Calculated properties

Within r2SCAN meta-GGA, Zr6NS5O21F15 (P1, No. 1) is found to have a volume of the conventional unit cell (48 atoms) of 822.2 Å³. VNbBi2O8 (I-4m2, No. 119) was studied in PET-OMat-S (machine-learned potential), where its unit-cell volume (Z = 2) equals 372.5 Å³ and its volume per atom equals 15.52 Å³. HfCaO (P-3m1, No. 164) was studied in r2SCAN meta-GGA, where its cell volume (Z = 26) equals 1308 Å³. TlSbS2 (P-1, No. 2) was studied in r2SCAN meta-GGA, where its cell volume (8 atoms) equals 217.8 Å³ and its volume per atom equals 27.23 Å³. Within r2SCAN meta-GGA, PdGaSn (R3m) is found to have a cell volume (hexagonal axes, Z = 3) of 171.8 Å³. Within r2SCAN+rVV10, CrV2S6 (P2/c) is found to have a unit cell volume (Z = 2) of 328.1 Å³ and a volume per atom of 18.23 Å³. Within r2SCAN+rVV10, C10H18O4 (P-1, No. 2) is found to have a cell volume V of 257.6 Å³ and a number of formula units Z of 1. BiSn2In3 (P21/m, No. 11) was studied in r2SCAN meta-GGA, where its unit cell volume equals 337.8 Å³, its number of formula units Z equals 2 and its volume per atom equals 28.15 Å³. Within r2SCAN meta-GGA, Ti7Zr6B16 (R-3m, No. 166) is found to have a volume of the conventional unit cell (hexagonal axes) of 970.1 Å³, a number of formula units Z of 3 and a volume per atom of 11.15 Å³. Cr2SeS2 (C2/c, No. 15) was studied in r2SCAN meta-GGA, where its unit cell volume equals 729.6 Å³, its number of atoms in the cell equals 40 and its volume per atom equals 18.24 Å³. Within r2SCAN+rVV10, V2MnBiTe2 (P-3m1, No. 164) is found to have a unit cell volume (Z = 2) of 278.4 Å³. Within r2SCAN+U, Al2Fe2YLaSr2O11 (P4/mmm, No. 123) is found to have a volume of the unit cell of 227.4 Å³ and a number of formula units Z of 1. Within PET-OMAD-S (machine-learned potential), CuNaBr2 (R-3m, No. 166) is found to have a volume of the conventional unit cell (hexagonal axes) of 259.7 Å³ and a number of formula units Z of 3. Mo2TiWTe8 (Cm, No. 8) was studied in rev-vdW-DF2, where its unit cell volume (Z = 2) equals 613.2 Å³. Y3Ca2N4 (R-3m, No. 166) was studied in r2SCAN meta-GGA, where its unit-cell volume (hexagonal axes) equals 472.8 Å³ and its number of atoms in the cell equals 27. Within r2SCAN meta-GGA, Co3Fe5 (Imm2, No. 44) is found to have a cell volume V (16 atoms) of 182.9 Å³.